First-principles data

With r2SCAN meta-GGA, we obtain for Be3 In2 O4 [I-4m2, no. 119] a total spin moment of 0.00 μB per formula unit.
With r2SCAN meta-GGA, we obtain for Co2 Fe2 Ga1 In1 Ti2 [P-4m2, no. 115] a magnetic moment per formula unit of 0.00 μB.
With MS0, we obtain for UWB4 [Cmmm] (remark: doubtful; other calculations of this phase find no net moment) a net moment of 0.79 μB/formula unit.
Calculations on Mg1 O6 Ti2 Zn1 [R3, no. 146] with r2SCAN meta-GGA yield a total magnetic moment per formula unit of 0.00 μB.
With DFT (PBEsol), we obtain for Co1 Mn1 Ni2 Pd2 Pt6 [Pm, no. 6] (remark: another spin order may be lower) a magnetic moment of 9.22 μB/formula unit.
With r2SCANh, we obtain for perovskite SrBiO3 a magnetic moment of 0.00 μB/formula unit.
Calculations on Sc2CO [R-3m] with r2SCAN+rVV10 yield a total spin moment of 0.00 μB per formula unit.
With DFT (PBEsol), we obtain for Cd1 Eu1 [R-3m, no. 166] (remark: another spin order may be lower) a total magnetic moment of 7.54 μB per formula unit.
Calculations on Sr2AlNbO6 [Fm-3m] with r2SCAN+rVV10 yield a magnetic moment of 0.00 μB/formula unit.
Calculations on Cs1 Ta1 Te4 Zn1 [I-4, no. 82] with r2SCAN meta-GGA yield a total magnetic moment per formula unit of 0.00 μB.
With TASK, we obtain for Co4 Ge1 Pt1 Ru2 Si4 [I4mm, no. 107] (remark: another spin order may be lower) a total spin moment of 3.37 μB per formula unit.
With DFT (PBEsol), we obtain for Ba4 Li1 O12 Ta3 [R3m, no. 160] a net magnetic moment of 0.00 μB per formula unit.
Calculations on Al2 Au1 Tc1 [P4/mmm, no. 123] with r2SCAN meta-GGA yield a magnetic moment of 0.00 μB per formula unit.
Calculations on Ni8 Pd1 [I4/mmm, no. 139] with r2SCAN meta-GGA yield a total magnetic moment per formula unit of 6.43 μB.
Calculations on LiHfS2 [Fd-3m] with r2SCAN meta-GGA yield a total spin moment per formula unit of 0.00 μB.
With DFT-LDA, we obtain for antiperovskite Fe3RhN [Pm-3m, no. 221] a net magnetic moment per formula unit of 8.04 μB.